## S₃Sb₂ (space group Pnma)
strained cells' levels (r2SCAN, without spin-orbit coupling) results
deformation potential constant for holes: 3.4 eV